Computed values

[MACE-MPA-0 (machine-learned potential)] M'-LuTaO4 (P2/c): unit cell volume = 151.5 Å³, number of formula units Z = 2
[r²SCAN] Ni₃ZnSi₂ (No. 1): unit cell volume (24 atoms) = 270.7 Å³
[r²SCAN] HfTi₃NbN₅ (No. 160): unit cell volume (hexagonal axes) = 305.4 Å³, number of formula units Z = 3
[r²SCAN] Y3CHSe2 (P63/mmc): unit cell volume (Z = 2) = 262.6 Å³, volume per atom = 18.76 Å³
[r2SCANh] CsSbS₂ (No. 14): unit cell volume (Z = 4) = 541.4 Å³
[r²SCAN] Sc3Zr4Tc16Zn (P3m1): unit cell volume = 400.3 Å³, number of formula units Z = 1, volume per atom = 16.68 Å³
[r²SCAN] WVGe (No. 129): unit cell volume (6 atoms) = 86.96 Å³, volume per atom = 14.49 Å³
[r²SCAN] KBa₂SrCrTiRu₂O₁₂ (No. 67): unit cell volume = 977.6 Å³, number of atoms in the cell = 80
[PBE+U] Rb₂Sb₂Ni₂O₇ (No. 164): unit cell volume = 255.7 Å³, number of atoms in the cell = 13
[HSE] Zr₂RhP (No. 38): unit cell volume (8 atoms) = 140.1 Å³
[GGA-PBEsol] MoPt₂Cu (No. 65): unit cell volume = 112.5 Å³, number of formula units Z = 2
[r²SCAN] AgFeCr4Se8 (F-43m): unit cell volume = 1191 Å³, number of formula units Z = 4
[r²SCAN] YHf₄Co₅ (No. 123): unit cell volume = 165.2 Å³, number of formula units Z = 1, volume per atom = 16.52 Å³
[TPSS] MgAgCu2 (I4/mmm): unit cell volume (Z = 2) = 116.3 Å³, volume per atom = 14.53 Å³
[MACE-MPA-0+D3(BJ) (machine-learned potential)] In₂Ga₅As₇ (No. 160): unit cell volume (hexagonal axes) = 1029 Å³, number of atoms in the cell = 42
[r2SCAN+rVV10] laurionite (Pb(OH)Cl): unit cell volume = 273.8 Å³, number of formula units Z = 4, volume per atom = 17.11 Å³
[GGA-PBEsol] HfSnO₄ (No. 129): unit cell volume = 129.2 Å³, number of formula units Z = 2
[GGA-PBEsol] TlMnF3 (Pm-3m): unit cell volume (5 atoms) = 74.44 Å³
[RPBE] half-Heusler TiPtSn: unit cell volume = 246.7 Å³, number of formula units Z = 4
[r2SCAN+rVV10] K₅I₄Br (No. 12): unit cell volume = 825.8 Å³, number of formula units Z = 2, volume per atom = 41.29 Å³
[r²SCAN] ZrNbFe₃Ga (No. 164): unit cell volume = 174.2 Å³, number of atoms in the cell = 12
[LDA] Heusler Co₂FeSi: unit cell volume = 165.3 Å³, number of atoms in the cell = 16
[HSEsol] RbPb₂ClF₄ (No. 123): unit cell volume = 160.8 Å³, number of atoms in the cell = 8
[SCAN] antifluorite Mg₂Sn (No. 225): unit cell volume = 308.8 Å³, number of atoms in the cell = 12
[PET-OMat-S (machine-learned potential)] YTaB₄ (No. 191): unit cell volume (6 atoms) = 62.25 Å³
[r²SCAN] Ta₅CN₄ (No. 166): unit cell volume (hexagonal axes) = 975.6 Å³, number of atoms in the cell = 90
[PET-OMAD-S+D3(BJ) (machine-learned potential)] Ta₂W₂O₁₁ (No. 166): unit cell volume (hexagonal axes) = 688.9 Å³, number of formula units Z = 3
[Hartree-Fock] CuAuInAlTe₄ (No. 82): unit cell volume = 539.5 Å³, number of formula units Z = 2, volume per atom = 33.72 Å³
[SevenNet-0 (machine-learned potential)] SrLa (No. 187): unit cell volume = 89.30 Å³, number of atoms in the cell = 2
[r²SCAN] body-centered tetragonal In: unit cell volume (2 atoms) = 52.54 Å³, volume per atom = 26.27 Å³
[GFN1-xTB (tight binding)] beta-SiC: unit cell volume = 90.17 Å³, number of formula units Z = 4
[r²SCAN] Mg₂CdZnSe₄ (No. 8): unit cell volume = 416.1 Å³, number of formula units Z = 2